Computed values

InRu4Zr3 [R-3m] was studied in r²SCAN, where its λ⟨ω²⟩ equals 95.2 meV² and its α²F-weighted log-average phonon energy from r2SCAN, including any correction for SOC equals 17.6 meV.